β-O₉P₂Zr₂ by r2SCAN meta-GGA => Frohlich binding (hole) 473 meV, Frohlich binding (electron) 378 meV